Computed values

MACE-MPA-0+D3(BJ) (machine-learned potential) run on Cd4Pb2SeS5 [#156] finished: cell volume V (12 atoms) = 348.0 Å³
r2SCAN+rVV10 run on PdSn6Bi2 [P-62m] finished: volume of the conventional unit cell (Z = 1) = 243.6 Å³, volume per atom = 27.07 Å³
PET-OMat-S+D3(BJ) (machine-learned potential) run on Zn5Se4Te [#119] finished: volume of the conventional unit cell = 474.8 Å³, number of formula units Z = 2
r2SCAN+U+rVV10 run on Cu2NiTeO6 [#24] finished: cell volume (Z = 8) = 863.2 Å³
r2SCAN+rVV10 run on TiVO4 [#11] finished: conventional cell volume = 133.2 Å³, number of formula units Z = 2
r2SCAN+rVV10 run on PbCl2 [#189] finished: volume of the conventional unit cell = 225.2 Å³, number of formula units Z = 3
r2SCAN+rVV10 run on Sn2PbSiO8 [#65] finished: unit cell volume = 269.5 Å³, number of atoms in the cell = 24
LDA run on A15 Mo3Al [Pm-3n] finished: unit cell volume = 116.5 Å³, number of atoms in the cell = 8, volume per atom = 14.56 Å³
r2SCAN+U run on Sr2Fe2O5 [#69] finished: unit cell volume = 985.7 Å³, number of atoms in the cell = 72
r2SCAN run on LaPdIn4 [#63] finished: cell volume V (Z = 4) = 579.1 Å³
r2SCAN run on Sc4PdPt2 [R-3m] finished: unit cell volume (hexagonal axes) = 410.3 Å³, number of formula units Z = 3
r2SCAN+rVV10 run on Cs3RbTe [#221] finished: volume of the conventional unit cell (Z = 1) = 423.0 Å³
r2SCAN run on V3Ru [#71] finished: cell volume V (Z = 2) = 105.3 Å³
r2SCAN run on Cs2RbRhF6 [#148] finished: cell volume (hexagonal axes, 30 atoms) = 593.6 Å³
PBEsol run on TaNb2Au [#129] finished: volume of the conventional unit cell = 139.0 Å³, number of atoms in the cell = 8
r2SCAN run on CaMg2Ag3 [P4/mmm] finished: unit cell volume (Z = 1) = 122.0 Å³, volume per atom = 20.33 Å³